DFT results

When Cl2HgIRb (Pmmn) is calculated with r2SCAN+rVV10 shifted to the HSE06 gap, the refractive index at 589 nm for light polarized along a is 1.83, the refractive index along the b axis at 589 nm is 1.96 and the n (E ∥ c, λ = 589 nm) is 2.22.
We ran PET-MAD-S 1.6 (machine-learned potential) on Ge2N2O (Cmc21) (+1.5% uniaxial strain along [100], other dimensions held) and found that its energy relative to the unstrained structure is 1.689 meV/atom and its uniaxial stress σ (positive in tension) is 2.632 GPa.
We ran r2SCAN on Cu2IrMg8 (C2/m) and found that its reflectance dip wavelength is 620 nm and its dip reflectivity R_dip is 65 %.
When Ac3Bi2Te (Immm) is calculated with r2SCAN+rVV10, the volume per atom is 39.4 Å^3/atom.
When BeSnP2 (I-42d) is calculated with G0W0@r2SCAN (with r2SCAN's spin-orbit coupling added), the minimum vertical band gap from one-shot GW with spin-orbit coupling is 1.88 eV and the theoretical G₀W₀+SOC gap difference Eg(direct) − Eg(fundamental) is 0.09 eV.
When CsErSnI6 (P312) is calculated with HSE06 (remark: 4f levels left out), the theoretical band gap Eg is 3.51 eV.
When FrHPd (Cmcm) is calculated with HSE06, the theoretical minimum vertical gap between the valence and conduction bands is 1.96 eV, the theoretical Eg^SOC is 1.79 eV and the theoretical SOC-corrected minimum direct gap is 1.87 eV.
When Al4B3P7 (Imm2) (on the lattice of Al4B3As7) is calculated with PBEsol, the harmonic mean of the directional hole effective masses is 0.280 m0, the G_VRH is 60.04 GPa, the VRH-averaged elastic modulus E is 135.5 GPa, the ν (Hill average) is 0.128 and the vL (polycrystal) is 7.860 km/s.